Simulation summary

With r2SCAN meta-GGA, we obtain for tetragonal SiAl7 [P4/mmm, tetragonal] a unit cell volume (8 atoms) of 125.1 Å³. With r2SCAN meta-GGA, we obtain for cubic NiZrF6 [Fm-3m, cubic] a unit cell volume (32 atoms) of 511.4 Å³ and a volume per atom of 15.98 Å³. Calculations on tetragonal perovskite BaTiO3 with DFT (PBE) yield a unit cell volume (Z = 1) of 67.12 Å³. Calculations on ScMnFe2Co2 [Imm2] with DFT (PBEsol) yield a volume of the conventional unit cell (12 atoms) of 150.9 Å³ and a volume per atom of 12.57 Å³. Calculations on orthorhombic ordered Ta0.25Nb0.75As0.5P0.5 [Pmm2, orthorhombic] with r2SCAN meta-GGA yield a cell volume (8 atoms) of 133.7 Å³. Calculations on orthorhombic SnGe5 [Imm2, orthorhombic] with HSEsol yield a volume of the conventional unit cell of 289.4 Å³ and a number of atoms in the cell of 12. Calculations on tetragonal SnSe2 [I-42d, tetragonal] with DFT (PBE) yield a volume of the conventional unit cell of 414.8 Å³ and a number of formula units Z of 4. With PET-MAD-S 1.6 (machine-learned potential), we obtain for cubic TlHgBr3 [Pm-3m, cubic] a volume of the unit cell (5 atoms) of 168.1 Å³. Calculations on trigonal ordered W0.125Mo0.875N [P3m1, trigonal] with r2SCAN meta-GGA yield a volume of the unit cell of 160.9 Å³ and a number of atoms in the cell of 16. With r2SCAN meta-GGA, we obtain for tetragonal WRh2Cu [I4/mmm, tetragonal] a conventional cell volume (Z = 2) of 109.1 Å³. With r2SCAN+rVV10, we obtain for CrTi3S8 [R-3m] a unit cell volume (hexagonal axes, 36 atoms) of 697.7 Å³. Calculations on tetragonal Mo3Rh2Cu3 [P-4m2, tetragonal] with BEEF-vdW yield a unit-cell volume (Z = 1) of 113.9 Å³. Calculations on cubic ordered Sn0.5Ge0.5Te [Fd-3m, cubic] with PET-OMAD-S (machine-learned potential) yield a conventional cell volume (64 atoms) of 1806 Å³. With r2SCAN meta-GGA, we obtain for monoclinic AgNbO3 [C2/m, monoclinic] a conventional cell volume (Z = 4) of 298.8 Å³. With PBEsol+D3(BJ), we obtain for alpha-cristobalite-like CO2 a unit cell volume (Z = 4) of 89.20 Å³. With DFT (PBEsol), we obtain for tetragonal CuGa4AlTe8 [P-42m, tetragonal] a unit cell volume of 411.0 Å³ and a number of formula units Z of 1.